Calculated properties

compound & space group & system & functional & remark & result \\
\hline
La5As4Sb & R-3m & - & SevenNet-l3i5 (machine-learned potential) & - & arithmetic mean of the Voigt and Reuss shear moduli 29.96 GPa; Young's modulus (Voigt–Reuss–Hill average) 77.41 GPa; single-crystal elastic constant C11 98.09 GPa; single-crystal elastic constant C12 36.97 GPa; single-crystal elastic constant C13 49.48 GPa; single-crystal elastic constant C33 90.38 GPa \\
trigonal Ra$_3$Co$_2$H$_{12}$ & P-3m1 & - & r2SCAN meta-GGA & - & volume 13.5 Å^3/atom \\
orthorhombic Bi$_2$Se$_2$S & Pnma & interstitial selenium (Se$_\text{i}$) & r²SCAN+rVV10 with HSE06 band edges & - & transition level (0/+2) above E$_v$ 0.64 eV; transition level (0/+2) below E$_c$ 0.89 eV; transition level (-2/0) above E$_v$ 1.43 eV; transition level (-2/0) below E$_c$ 0.10 eV \\
monoclinic CaVSi$_2$O$_6$ & C2/c & - & r²SCAN+U and HSE06 & - & optical dielectric constant 3.07; ionic part of the relative permittivity 4.84; optical refractive index 1.75; double refraction 0.044; below-gap reflectance 0.075; electronic part of the polarisability (α$_{el}$) 11.0 Å³ per formula unit \\
trigonal Mg$_3$PtAg$_2$ & P-3m1 & - & r2SCAN meta-GGA & - & DOS at the Fermi level 0.30 per eV per atom \\
Mg3ZnS4 & Pmn21 & (110) surface & r2SCAN meta-GGA & - & surface energy 0.59 J/m^2 \\
tetragonal ordered AlAs$_{0.5}$P$_{0.5}$ & P-4m2 & mobile holes (h⁺) & HSE06 with spin–orbit coupling & - & (PF/τ)_max (300 K, abs(S) ≥ 100 μV/K) 13 ×10¹⁰ W/(m K² s) \\
Ta5Nb4Rh2 & C2/m & - & r2SCAN meta-GGA & - & elastic stiffness constant C$_{46}$ -2.8 GPa \\
Cu$_2$ZnGeTe$_4$(001)/Ba$_4$As$_2$O(001) & - & - & r²SCAN+rVV10 with HSE06 band edges & - & barrier height for holes going from the film to the substrate -0.444 eV; barrier height for electrons going from the substrate to the film -1.19 eV \\
Rb2LiPaTe4 & P2/m & - & r²SCAN+rVV10 & - & n-type DOS effective mass 17 m_e; electron effective density of states (Nc) at room temperature 1.7e+21 cm⁻³; energy offset of the second conduction band from the first 0.00 eV; effective hole mass 1.8 m_e; m$_h$* (DOS) 4.3 m_e; valence-band effective DOS at room temperature 2.3e+20 cm⁻³ \\
hexagonal ordered Si$_{0.5}$Sn$_{0.5}$ & P-6m2 & at 3 GPa & GFN1-xTB (tight binding) & - & frequency of the lowest Γ-point optical mode (negative values denote imaginary frequencies) 32.18 cm^-1 \\
rhombohedral TlPrTe$_2$ & R-3m & - & r²SCAN+rVV10 & without LO-TO splitting & highest Γ-point phonon frequency 142 cm^-1 \\
monoclinic Bi(SO$_4$)F & C2/m & - & r2SCAN meta-GGA & - & EFG V$_{zz}$ (Bi) -17.5 ×10²¹ V/m²; EFG asymmetry parameter η at the Bi site 0.12; magnitude of C$_Q$(Bi) 178 MHz; highest Bi NQR frequency 29.7 MHz; EFG V$_{zz}$ (S) -2.58 ×10²¹ V/m²; EFG asymmetry parameter η at the S site 0.85 \\
beta-Ta$_2$N & - & - & r2SCAN meta-GGA & - & shortest Ta–N bond length 2.14 Å \\
monoclinic PrHo$_3$S$_6$ & P2$_1$/m & (30-1)-oriented surface, top layer S, then 2 S & r2SCAN meta-GGA & 4f levels left out & position of filled surface states above the valence band edge 0.51 eV; unoccupied surface-state depth (E$_c$ − E$_{ss}$) 0.18 eV; average surface stress (f$_{xx}$ + f$_{yy}$)/2 (positive in tension) 1.1 N/m \\
monoclinic La$_6$RuIrAu$_2$ & P2$_1$/c & - & r2SCAN meta-GGA & - & La 5d partial density of states at the Fermi level per eV per La atom 0.92; La 4f partial density of states at the Fermi level per eV per La atom 0.091; Ru 4d partial density of states at the Fermi level per eV per Ru atom 0.21; Ir 5d partial density of states at the Fermi level per eV per Ir atom 0.14; Au 5d partial density of states at the Fermi level per eV per Au atom 0.044 \\
NbTaCo & Imma & - & HSE06 hybrid DFT & doubtful: a missing or small moment may come from starting with too little spin, or none & frequency of the lowest Γ-point optical mode (negative values denote imaginary frequencies) -35.50 cm^-1 \\
tetragonal Hf$_4$NbTe$_2$ & I4/mmm & - & r²SCAN+rVV10 & - & net magnetization 0.00 μB per atom \\
trigonal Cu$_2$InCrO$_4$ & P-3m1 & 300 K & r²SCAN+U & - & wavenumber below which modes carry 50% of the heat in a polycrystal with 100 nm grains 117 cm^-1; wavenumber below which modes carry 90% of the heat in a polycrystal with 100 nm grains 250 cm^-1 \\
tetragonal TaPd$_6$Te & P4/mmm & - & r2SCAN meta-GGA & - & calculated E$_g$ (with SOC) 0.00 eV \\
monoclinic ordered In$_{0.5}$Al$_{1.5}$S$_{0.5}$Te$_{2.5}$ & Cm & - & DFT-LDA & doubtful: it includes the strain energy of another functional's geometry & enthalpy of formation -0.43 eV atom⁻¹ \\
hexagonal Sr$_2$Pb & P-62m & - & r2SCAN meta-GGA & - & shear elastic modulus 17 GPa; Young's modulus (Y) 42 GPa \\
tetragonal La$_2$YIn & I4/mmm & - & r2SCAN meta-GGA & - & La 5d partial density of states at the Fermi level per eV per La atom 1.33; La 4f partial density of states at the Fermi level per eV per La atom 0.14; Y 4d partial density of states at the Fermi level per eV per Y atom 0.80; In 5s partial density of states at the Fermi level per eV per In atom 0.013; In 5p partial density of states at the Fermi level per eV per In atom 0.25 \\
orthorhombic AlOCl & Pca2$_1$ & two-dimensional crystal, 1 ML & HSE12s & - & E$_{vac}$ − E$_{VBM}$ 9.32 eV \\
tetragonal Li$_2$NiP$_2$ & P4/mbm & - & r2SCAN meta-GGA & - & CIE 1976 lightness 61; a* 0.00; b* (CIELAB color) -10; CIELAB chroma C* 10 \\
cubic CdSe(110)/InGaAs$_2$(100) [zincblende (110)], coincidence cell 3 & - & - & HSE06 hybrid DFT & this method missed its lab check & barrier height for holes going from the film to the substrate -1.04 eV; barrier height for electrons going from the substrate to the film -0.24 eV \\
monoclinic Na$_4$Sr$_2$SiP$_4$ & Cc & - & r2SCAN meta-GGA & - & mean atoms-in-molecules (AIM) basin volume for Na 11.0 Å^3; mean atoms-in-molecules (AIM) basin volume for Sr 19.7 Å^3; mean atoms-in-molecules (AIM) basin volume for Si 10.2 Å^3; mean atoms-in-molecules (AIM) basin volume for P 43.4 Å^3 \\
TaNb2Ir & Ama2 & - & r2SCAN meta-GGA & - & mean net atomic charge of Ta from Bader analysis 0.74 e; mean net atomic charge of Nb from Bader analysis 0.78 e; mean net atomic charge of Ir from Bader analysis -2.29 e \\
GaBP2 & P3m1 & -1.5% biaxial strain in the (0001) plane & r2SCAN meta-GGA & - & frequency of the lowest Γ-point optical mode (negative values denote imaginary frequencies) 73.72 cm^-1 \\
amorphous Si$_{0.51}$B$_{0.36}$Y$_{0.13}$O$_{1.76}$ & - & - & r2SCAN meta-GGA & a learned potential made the glass & static dielectric constant 4.89 \\
Y2Ni4Ga3 & Cmce & - & r2SCAN meta-GGA & - & mean net atomic charge of Y from Bader analysis 1.62 e; mean net atomic charge of Ni from Bader analysis -0.68 e; mean net atomic charge of Ga from Bader analysis -0.18 e \\
Zr3Ru4Zn & P4/mmm & - & r2SCAN meta-GGA & - & occupation n_4d per Zr atom 2.9; centre of gravity of the occupied Zr 4d states with respect to the Fermi energy -2.53 eV; occupation n_4d per Ru atom 7.5; centre of gravity of the occupied Ru 4d states with respect to the Fermi energy -2.17 eV; occupation n_3d per Zn atom 9.9; centre of gravity of the occupied Zn 3d states with respect to the Fermi energy -6.84 eV \\